Simulation summary

HSE12s predicts that a phosphorus dopant on an arsenic site (5-fold site) in orthorhombic La2Pd4GeAs3 in C222 (substituted fraction x = 1/9) has a density of states within about 0.4 eV of the Fermi level of 0.336 states/eV per atom.
LDA predicts that marcasite-type ruthenium dinitride has a density of states within about 0.4 eV of the Fermi level of 0.550 states/eV per atom.
PBEsol predicts that tetragonal Zr4GaB in P4/mcc (external pressure of 5 GPa) has a density of states within about 0.4 eV of the Fermi level of 1.016 states/eV per atom.
PBEsol predicts that orthorhombic TiRuAl in Amm2 (under uniaxial strain of +3% in the [001] direction, other dimensions fixed) has a density of states within about 0.4 eV of the Fermi level of 0.989 states/eV per atom, an energy relative to the unstrained cell of 9.819 meV/atom and a uniaxial stress, positive in tension of 7.196 GPa.
r2SCAN predicts that tetragonal Ta4NbTe4 in I4/m (remark: doubtful: it relaxed to a cell whose proportions differ from the given one's by over 8%) has a density of states within about 0.4 eV of the Fermi level of 0.419 states/eV per atom, a shear modulus (Hill average) of 31.67 GPa, a Young's modulus (Hill average) of 80.88 GPa, an elastic constant C11 of 86.21 GPa, an elastic constant C12 of 52.54 GPa and an elastic constant C13 of 35.31 GPa.
OFR2 predicts that Ta3NbV2C6 in P4mm has a density of states within about 0.4 eV of the Fermi level of 0.463 states/eV per atom.
HSE06 gives orthorhombic Zr2CrMnCo2 in Cmcm (biaxial ε_∥ = -1.5%, (100) plane) (remark: doubtful: it relaxed to a cell whose proportions differ from the given one's by over 8%) a density of states within about 0.4 eV of the Fermi level of 0.555 states/eV per atom, a spin polarisation near the Fermi level of -14.85 %, a largest spin moment on one atom of 3.832 μB, an energy relative to the unstrained cell of 7.495 meV/atom and a mean in-plane stress, positive in tension of -3.287 GPa.
BEEF-vdW predicts that a neutral Pt-on-Cu antisite (site 1 of 2) in PtCu6Zn in P4/mmm (32-atom cell) has a density of states within about 0.4 eV of the Fermi level of 0.293 states/eV per atom.
TM gives Al substituting for Ge (next to 4 Ni, 4 Pt and 1 Rh) in RhPtNi2Ge2 in P4mm (25% Al) a density of states within about 0.4 eV of the Fermi level of 0.599 states/eV per atom.
r2SCAN gives orthorhombic PdPtB in Pmn21 a density of states within about 0.4 eV of the Fermi level of 0.246 states/eV per atom.
r2SCAN gives orthorhombic Sc2LiAlGa in Pmc21 a density of states within about 0.4 eV of the Fermi level of 0.686 states/eV per atom and an energy of mixing from Sc2LiGa2 and Sc2LiAl2 in the P4/mbm structure of -0.521 meV/atom.
PBEsol predicts that hexagonal Sc3C2Ge in P63/mmc (biaxial ε_∥ = -0.75%, (11-20) plane) has a density of states within about 0.4 eV of the Fermi level of 0.592 states/eV per atom, an energy relative to the unstrained cell of 0.655 meV/atom and a mean in-plane stress, positive in tension of -1.088 GPa.
HSE06 predicts that a neutral titanium monovacancy (site 1 of 2) in rhombohedral TiNbC in R3m (periodic cell with 24 atoms) has a density of states within about 0.4 eV of the Fermi level of 0.406 states/eV per atom.
optPBE-vdW gives a chromium dopant on a vanadium site in tetragonal VAgGa in P4/nmm (substituted fraction x = 1/8) a density of states within about 0.4 eV of the Fermi level of 0.515 states/eV per atom.
LDA predicts that trigonal Mn5HgS2Te4 in P3m1 (remark: not the ground state) has a density of states within about 0.4 eV of the Fermi level of 0.513 states/eV per atom, a spin polarisation near the Fermi level of -71.70 % and a largest spin moment on one atom of 4.304 μB.
PBEsol gives orthorhombic VCu2 in Cmcm (same cell size and shape as VAu2) a density of states within about 0.4 eV of the Fermi level of 0.991 states/eV per atom, a highest zone-centre vibration of the computed cell of 159.4 cm⁻¹ and a largest spin moment on one atom of 2.170 μB.